Simulation summary

## C₁₂H₁₆CdN₂S₈ (space group C2/m)
rVV10 results
conduction-band effective mass: 1.53 m_0

## CuEr₃GeS₇ (space group P6₃)
r²SCAN results
conduction-band effective mass: 0.67 m_0

## V4O5F7 (space group P21)
r2SCAN+U results
conduction-band effective mass: 21.00 m_0

## SrCs₃Ge₂Cl₉ (space group P3̄m1)
r2SCAN+rVV10 results
conduction-band effective mass: 0.70 m_0